* Ru1 Si1 in #62: DFT-r2SCAN lowest zone-center optical phonon frequency (negative if imaginary) 131.9 cm-1
* As3 Au1 Ti2 in #115: DFT-PBEsol lowest zone-center optical phonon frequency (negative if imaginary) 65.37 cm-1
* Cu4 Pd1 Sn1 in #216: DFT-PBEsol lowest zone-center optical phonon frequency (negative if imaginary) 61.55 cm-1, electron-phonon coupling constant λ 0.556, electron mean free path λ (300 K) 5.314 nm
* zincblende SiGe, +1.2% [001] uniaxial strain: DFT-HSE06 lowest zone-center optical phonon frequency (negative if imaginary) 419.4 cm-1
* Ni4 Pd1 W1 in #216: DFT-PBEsol lowest zone-center optical phonon frequency (negative if imaginary) 104.0 cm-1, electron-phonon coupling constant λ 0.180, electron mean free path λ (300 K) 5.913 nm
* Cu3AsTe2Se2 in C2, +1% uniaxial strain along [001]: DFT-PBEsol lowest zone-center optical phonon frequency (negative if imaginary) 56.49 cm-1
* Bi1 Ca1 Cd1 in #139: DFT-PBEsol lowest zone-center optical phonon frequency (negative if imaginary) 22.94 cm-1
* V2Au in C2/m, -0.8% uniaxial strain along [001]: PET-OMat-S (machine-learned potential) lowest zone-center optical phonon frequency (negative if imaginary) 92.59 cm-1
* C1 Ge1 Si5 Sn1 in #25, shear strain of +6.75% between the [001] and [010] directions: PET-MAD-S 1.6 (machine-learned potential) lowest zone-center optical phonon frequency (negative if imaginary) 78.56 cm-1
* MgCdGe2As4 in I-4, +1% uniaxial strain along [100]: DFT-r2SCAN lowest zone-center optical phonon frequency (negative if imaginary) 59.21 cm-1
* w-BN in P63mc, +0.75% shear strain between [11-20] and [1-100]: DFT-PBEsol lowest zone-center optical phonon frequency (negative if imaginary) 468.2 cm-1
* Au1 C4 Cs3 N4 in #161: DFT-PBEsol lowest zone-center optical phonon frequency (negative if imaginary) 15.66 cm-1, average ε∞ 2.738, long-wavelength refractive index n∞ averaged over polarisation directions 1.655, optical birefringence (extraordinary minus ordinary) 0.004
* Ga1 La1 Li2 O4 in #121, in the Li2LaAlO4 lattice: DFT-HSE06 lowest zone-center optical phonon frequency (negative if imaginary) 173.6 cm-1
* Ti2RhPtZn2 in P-6m2: DFT-HSE06 lowest zone-center optical phonon frequency (negative if imaginary) -68.29 cm-1
* Ba3 Be1 N2 O1 in #123: MACE-MPA-0 (machine-learned potential) lowest zone-center optical phonon frequency (negative if imaginary) 51.89 cm-1
* Al2 Ga1 In1 P4 in #111: DFT-PBEsol lowest zone-center optical phonon frequency (negative if imaginary) 76.88 cm-1, average ε∞ 9.541, average κL at 300 K 31.44 W m⁻¹ K⁻¹, κL perpendicular to c at 300 K 33.52 W m⁻¹ K⁻¹, lattice thermal conductivity parallel to c (300 K) 27.29 W m⁻¹ K⁻¹, average lattice thermal conductivity of the isotopically pure crystal at 300 K 31.74 W m⁻¹ K⁻¹